First-principles data

PBEsol run on Pd3Al2 [No. 139] finished: lowest optical-branch frequency at the BZ center (negative for an imaginary mode) = 99.62 cm-1
PBEsol run on AlB2N3 [No. 156], P = 10 GPa finished: lowest optical-branch frequency at the BZ center (negative for an imaginary mode) = 232.2 cm-1, average lattice thermal conductivity at 300 K = 168.5 W/mK, phonon thermal conductivity perpendicular to the c-axis at 300 K = 196.1 W/mK, lattice thermal conductivity κL along c at 300 K = 113.3 W/mK, isotopically pure lattice thermal conductivity κ_pure at 300 K, averaged over x, y and z = 184.2 W/mK
r²SCAN run on B3AlP2Sb2 [No. 156] finished: lowest optical-branch frequency at the BZ center (negative for an imaginary mode) = 77.64 cm-1
r²SCAN run on double perovskite Ba2ScSbO6 finished: lowest optical-branch frequency at the BZ center (negative for an imaginary mode) = 120.5 cm-1, average lattice thermal conductivity at 300 K = 8.742 W/mK, isotopically pure lattice thermal conductivity κ_pure at 300 K, averaged over x, y and z = 8.790 W/mK
r2SCAN+D3(BJ) run on AlPS4 [I-4] finished: lowest optical-branch frequency at the BZ center (negative for an imaginary mode) = 116.3 cm-1, average lattice thermal conductivity at 300 K = 9.272 W/mK, phonon thermal conductivity perpendicular to the c-axis at 300 K = 8.472 W/mK, lattice thermal conductivity κL along c at 300 K = 10.87 W/mK, isotopically pure lattice thermal conductivity κ_pure at 300 K, averaged over x, y and z = 9.359 W/mK
PET-OMAD-S (machine-learned potential) run on Cs2RbTlCl4 [No. 139] finished: lowest optical-branch frequency at the BZ center (negative for an imaginary mode) = -56.06 cm-1
r²SCAN run on Ta2Se3 [P21/m], -3% biaxial strain in the (010) plane finished: lowest optical-branch frequency at the BZ center (negative for an imaginary mode) = 72.47 cm-1
PBEsol run on HgS [No. 160] finished: lowest optical-branch frequency at the BZ center (negative for an imaginary mode) = 23.76 cm-1
PBEsol run on SnGe [Pmm2] (remark: metallic, and in good metals electrons carry most of the heat; the lattice part leaves out scattering by electrons, so may be too high) finished: lowest optical-branch frequency at the BZ center (negative for an imaginary mode) = 38.88 cm-1, average lattice thermal conductivity at 300 K = 14.15 W/mK, isotopically pure lattice thermal conductivity κ_pure at 300 K, averaged over x, y and z = 14.97 W/mK
PBEsol run on Pd2Cd3 [No. 164] finished: lowest optical-branch frequency at the BZ center (negative for an imaginary mode) = 84.36 cm-1
PBEsol run on EuY2O4I [No. 123] finished: lowest optical-branch frequency at the BZ center (negative for an imaginary mode) = 11.18 cm-1
PET-OMat-S (machine-learned potential) run on Hf2Pd3Ag [No. 99], uniaxially strained by +1% along [001] finished: lowest optical-branch frequency at the BZ center (negative for an imaginary mode) = 72.71 cm-1
PBEsol run on RbKMgH4 [No. 107], P = 10 GPa finished: lowest optical-branch frequency at the BZ center (negative for an imaginary mode) = 115.0 cm-1, average high-frequency dielectric constant = 3.595, static refractive index n(0) averaged over directions = 1.896, birefringence (ne − no) = -0.022
HSE06 run on CdZn2SeTe2 [P2], +2.4% uniaxial strain along [010], other dimensions held finished: lowest optical-branch frequency at the BZ center (negative for an imaginary mode) = 32.15 cm-1
PBEsol run on Rb4RuO4 [No. 12], [100]–[010] shear strain: +1.12% finished: lowest optical-branch frequency at the BZ center (negative for an imaginary mode) = 73.38 cm-1
PET-OMat-S (machine-learned potential) run on In2Ga2N3Sb [R3m], at 16 GPa finished: lowest optical-branch frequency at the BZ center (negative for an imaginary mode) = 29.14 cm-1
PBEsol run on AgAuSn [R-3m] finished: lowest optical-branch frequency at the BZ center (negative for an imaginary mode) = 35.11 cm-1
PBEsol run on MgSn5Te6 [No. 12] finished: lowest optical-branch frequency at the BZ center (negative for an imaginary mode) = 48.10 cm-1, average lattice thermal conductivity at 300 K = 2.142 W/mK, isotopically pure lattice thermal conductivity κ_pure at 300 K, averaged over x, y and z = 2.155 W/mK
PBEsol run on LaCoPoO6 [No. 149] finished: lowest optical-branch frequency at the BZ center (negative for an imaginary mode) = 111.2 cm-1
PBEsol run on WNi2Zn3 [No. 123] finished: lowest optical-branch frequency at the BZ center (negative for an imaginary mode) = 80.36 cm-1
rVV10 run on CdI2-type GeI2 [P-3m1], +0.75% biaxial strain in the (0001) plane finished: lowest optical-branch frequency at the BZ center (negative for an imaginary mode) = 58.58 cm-1
SevenNet-0 (machine-learned potential) run on BaMgIn3 [I-4m2], -0.5% biaxial strain in the (001) plane finished: lowest optical-branch frequency at the BZ center (negative for an imaginary mode) = 26.45 cm-1
r²SCAN run on YInSc2Al2N6 [No. 8], [001]–[010] shear strain: +3% finished: lowest optical-branch frequency at the BZ center (negative for an imaginary mode) = 134.3 cm-1, average high-frequency dielectric constant = 7.541, static refractive index n(0) averaged over directions = 2.746
r²SCAN run on Ag2GeCdCl6 [R3] finished: lowest optical-branch frequency at the BZ center (negative for an imaginary mode) = 34.69 cm-1
r²SCAN run on CaLaIn4 [No. 44] finished: lowest optical-branch frequency at the BZ center (negative for an imaginary mode) = 34.20 cm-1
PET-MAD-S 1.6 (machine-learned potential) run on LiBa2AgAs2 [No. 187] finished: lowest optical-branch frequency at the BZ center (negative for an imaginary mode) = 66.87 cm-1
HSE06 run on CuPd2Sn [No. 225] finished: lowest optical-branch frequency at the BZ center (negative for an imaginary mode) = 124.4 cm-1
LDA run on Zr2Te [No. 194] finished: lowest optical-branch frequency at the BZ center (negative for an imaginary mode) = 70.06 cm-1
LDA run on NaHgSbS4 [No. 82] finished: lowest optical-branch frequency at the BZ center (negative for an imaginary mode) = 41.79 cm-1
PET-OMat-S (machine-learned potential) run on InGa3As2Bi2 [No. 25] finished: lowest optical-branch frequency at the BZ center (negative for an imaginary mode) = 37.59 cm-1
PET-OMat-S (machine-learned potential) run on Cs2RuClBr5 [No. 107] finished: lowest optical-branch frequency at the BZ center (negative for an imaginary mode) = 30.32 cm-1
CAM-B3LYP run on Mg2PbSiAs4 [No. 82] finished: lowest optical-branch frequency at the BZ center (negative for an imaginary mode) = 76.77 cm-1